Simulation summary

formula	symmetry	functional	Sommerfeld coefficient [mJ/(mol K²)]
intermetallic Nb₄Re	I4/m	PBEsol+DMFT	9.940
1T-TiSe2	P-3m1	PBEsol+DMFT	1.659